Calculated properties

Within r2SCAN meta-GGA, BaNb$_{2}$O$_{5}$ [Cmmm] is found to have a minimum ħω_p over polarizations of 2.30 eV, a solar absorptance of a flat surface of 50 % and an ω$_{p}$,mid/ω$_{p}$,max (principal values) of 0.75.
Within r2SCAN+rVV10, Ti$_{4}$CNF$_{4}$ [P2/m] is found to have a minimum ħω_p over polarizations of 0.18 eV, a solar absorptance of a flat surface of 43 %, a Q$_{LSP}$ (−ε′/ε″) at 633 nm of 0.00 and a reflectivity R(λ = 633 nm) of 54 %.
Within DFT (PBEsol), Mg4Pt4Ag2Ge5 [I-4] (wavelength: 633, thickness: 10) is found to have a minimum ħω_p over polarizations of 4.39 eV, an ω$_{p}$,mid/ω$_{p}$,max (principal values) of 0.94, a reflectivity R(λ = 633 nm) of 75 %, a Q$_{LSP}$ (−ε′/ε″) at 633 nm of 1.51, a perceptual lightness L* of 83 and an a* value of 0.00.
Na2Ta3O6 [P-62m] was studied in r2SCAN+rVV10, where its minimum ħω_p over polarizations equals 0.25 eV, its solar absorptance of a flat surface equals 79 %, its Q$_{LSP}$ (−ε′/ε″) at 633 nm equals 0.00 and its reflectivity R(λ = 633 nm) equals 15 %.
LiPd2H [I4/mmm] (wavelength: 633, thickness: 10) was studied in DFT (PBEsol), where its minimum ħω_p over polarizations equals 6.35 eV, its reflectivity R(λ = 633 nm) equals 66 %, its Q$_{LSP}$ (−ε′/ε″) at 633 nm equals 0.68, its perceptual lightness L* equals 82, its a* value equals 3 and its CIE 1976 colour parameter b* equals 5.
Lu$_{2}$Hf$_{2}$TaAg$_{3}$ [P4/mmm] (wavelength: 633, thickness: 10) was studied in r2SCAN meta-GGA, where its minimum ħω_p over polarizations equals 3.06 eV, its reflectivity R(λ = 633 nm) equals 56 %, its Q$_{LSP}$ (−ε′/ε″) at 633 nm equals 0.46, its perceptual lightness L* equals 76, its a* value equals 0.00 and its CIE 1976 colour parameter b* equals 11.
BaCaPt [Pnma] was studied in r2SCAN meta-GGA, where its minimum ħω_p over polarizations equals 2.16 eV, its solar absorptance of a flat surface equals 44 %, its Q$_{LSP}$ (−ε′/ε″) at 555 nm equals 0.73, its reflectivity R(λ = 555 nm) equals 62 %, its visible light transmittance of a film 10 nm thick equals 53 % and its reflectance contrast between polarisations at 555 nm equals 8 points.
ZnAs [F-43m] was studied in r2SCAN+rVV10, where its minimum ħω_p over polarizations equals 6.40 eV, its solar absorptance of a flat surface equals 25 %, its Q$_{LSP}$ (−ε′/ε″) at 633 nm equals 2.67, its reflectivity R(λ = 633 nm) equals 82 %, its visible light transmittance of a film 10 nm thick equals 66 % and its reflectance contrast between polarisations at 633 nm equals 0 points.